Calculated properties

At the AM05 level, AuEuSb (space group #194) shows a unit cell volume (Z = 2) of 152.2 Å³.